DFT results

Crystal	Symmetry	Functional	Elastic modulus c11 [GPa]	Elastic modulus c12 [GPa]	Elastic modulus c13 [GPa]	Elastic modulus c33 [GPa]	Elastic modulus c44 [GPa]	Elastic modulus c66 [GPa]
Pd17In4Se4	I4/m	r²SCAN	124	92.1	93.1	155	56.7	43.1